Simulation summary

1. GaN/In0.25Al0.625Ga0.125N on GaN(10−10): HSE06 + SOC calculated first layer's gap 3.22 eV, calculated second layer's gap 3.35 eV